First-principles data

According to r²SCAN with HSE06 band edges, Mg_Cu in AlInCu2S4 [I-42m] (defect formation energy minimized over growth conditions) has a defect formation energy E^f for a mid-gap Fermi level of 0.35 eV. At the r²SCAN with HSE06 band edges level, Zn_Ag in stannite SnZnAg2S4 (defect formation energy minimized over growth conditions) (remark: further charges may be stable) shows a defect formation energy E^f for a mid-gap Fermi level of 0.38 eV. At the r²SCAN with HSE06 band edges level, F_Se in Al2CuAgSe4 [I-42m] (defect formation energy minimized over growth conditions) shows a defect formation energy E^f for a mid-gap Fermi level of 2.04 eV. According to r²SCAN with HSE06 band edges, Ag_Au in AuAg3SeS [I213] (defect formation energy minimized over growth conditions) has a defect formation energy E^f for a mid-gap Fermi level of 0.04 eV. At the r²SCAN with HSE06 band edges level, C on P's site in zinc-blende BP [F-43m] (in the growth that favours it most) shows a defect formation energy E^f for a mid-gap Fermi level of 1.49 eV. At the r²SCAN+rVV10 with HSE06 band edges level, Ge on As's site in SbAsSe3 [Pnma] (in the growth that favours it most) shows a defect formation energy E^f for a mid-gap Fermi level of 0.45 eV. At the r²SCAN+rVV10 with HSE06 band edges level, P_S in AsS2 [P21] (2a (0.4, 0.82, 0.25), allowed μ_i giving the lowest defect ΔH_f) (remark: further charges may be stable) shows a defect formation energy E^f for a mid-gap Fermi level of 1.62 eV. According to r²SCAN with HSE06 band edges, V_Ga in BiGaPt2Zr2 [I-42d] (defect formation energy minimized over growth conditions) (remark: further charges may be stable) has a defect formation energy E^f for a mid-gap Fermi level of 3.17 eV.